DFT results

compound  space group  system  functional  result
Mg3NBi  Pm-3m  -  PET-OMAD-S (machine-learned potential)  mean linear thermal expansion coefficient at 300 K 14.52 10⁻⁶/K; mean Grüneisen parameter at 300 K 1.524; heat capacity at constant pressure at 300 K 112.70 J/(mol K); entropy at 298.15 K 137.60 J/(mol K)
Ag5Au4Sn  C2/m  -  r2SCAN  energy above hull 66 meV/atom; cohesive energy 3.15 eV/atom; states at Fermi level 0.29 per eV per atom; unenhanced Sommerfeld coefficient 6.8 mJ/(mol K²); density 13.31 g/cm³; formation energy with spin-orbit coupling -0.011 eV/atom
RuBe2  P63/mmc  -  r2SCAN  isochoric heat capacity (50 K) 5.7 J/(mol K); isochoric heat capacity (100 K) 18.6 J/(mol K); isochoric heat capacity (200 K) 40.5 J/(mol K); isochoric heat capacity (298 K) 54.0 J/(mol K); isochoric heat capacity (600 K) 68.4 J/(mol K); isochoric heat capacity (1000 K) 72.3 J/(mol K)
NiTaO4  I41md  -  harmonic phonons (r²SCAN, with PBEsol+U's Born charges)  vibrational entropy at 298 K by r2SCAN 108.6 J/(mol K); harmonic heat capacity at 298 K by r2SCAN 112.2 J/(mol K); highest phonon at Γ without the LO shift by r2SCAN 847 cm⁻¹; most imaginary phonon (negative, or 0 if there is none) by r2SCAN 0 cm⁻¹; lowest optical phonon at Γ (negative if imaginary) by r2SCAN 109 cm⁻¹; mean phonon frequency by r2SCAN 374 cm⁻¹
LaNi2As2  P4/nmm  -  r2SCAN  energy above hull 10 meV/atom; cohesive energy 4.72 eV/atom; states at Fermi level 0.38 per eV per atom; unenhanced Sommerfeld coefficient 4.50 mJ/(mol K²); density 7.92 g/cm³
TaRu5Si4  P4/mmm  +1.5% biaxial strain in the (110) plane  PBEsol+DMFT  electronic heat capacity coefficient γ 8.05 mJ/(mol K²)
Cu2CrCl6  P-1  -  r²SCAN+U+rVV10  energy above hull 23 meV/atom; states at Fermi level 0.55 per eV per atom; unenhanced Sommerfeld coefficient 11.70 mJ/(mol K²); density 3.52 g/cm³
MgPd5As  P4/mmm  -  r2SCAN  energy above hull 0.0 meV/atom; cohesive energy 4.11 eV/atom; states at Fermi level 0.26 per eV per atom; unenhanced Sommerfeld coefficient 4.34 mJ/(mol K²); density 9.52 g/cm³
Co2Cu5Al  R-3m  -1.5% uniaxial strain along [0001]  PBEsol+DMFT  electronic heat capacity coefficient γ 71.408 mJ/(mol K²)
IrVTe4  Pmn21  -  r²SCAN+rVV10  energy above hull 49 meV/atom; cohesive energy 4.15 eV/atom; states at Fermi level 0.30 per eV per atom; unenhanced Sommerfeld coefficient 4.20 mJ/(mol K²); density 8.18 g/cm³; formation energy with spin-orbit coupling -0.386 eV/atom
CuPt2ScO6  P-1  -  PET-OMat, harmonic, at constant volume, on a structure that the potential relaxed and DFT didn't  harmonic heat capacity at 298 K by a learned potential 190 J/(mol K)
BaMg9In3  C2/m  -  r2SCAN  energy above hull 31 meV/atom; cohesive energy 2.06 eV/atom; states at Fermi level 0.34 per eV per atom; unenhanced Sommerfeld coefficient 10.4 mJ/(mol K²); density 3.59 g/cm³
AgPdBrF2  Cmcm  -  r2SCAN  energy above hull 48 meV/atom; cohesive energy 2.99 eV/atom; states at Fermi level 0.23 per eV per atom; unenhanced Sommerfeld coefficient 2.75 mJ/(mol K²); density 6.63 g/cm³
YNiP  P-6m2  -  r2SCAN  energy above hull 0.0 meV/atom; cohesive energy 5.39 eV/atom; states at Fermi level 0.46 per eV per atom; unenhanced Sommerfeld coefficient 3.24 mJ/(mol K²); density 5.85 g/cm³
ordered InP0.6Sb0.4  I-4m2  -  r2SCAN  lowest optical phonon at the zone centre (negative if imaginary) 36.90 cm⁻¹; mean linear thermal expansion coefficient at 300 K 4.636 10⁻⁶/K; mean Grüneisen parameter at 300 K 0.593; heat capacity at constant pressure at 300 K 46.78 J/(mol K); entropy at 298.15 K 74.86 J/(mol K)
Na4SrFe3P4O16  Pm  -  a learned potential, harmonic, on a structure that the potential relaxed and DFT didn't  ratio of the lowest phonon gap's upper edge to its lower (1 if there is no gap) by a learned potential 1.02; zero-point energy by a learned potential 80.4 meV per atom; vibrational entropy at 298 K by a learned potential 543 J/(mol K)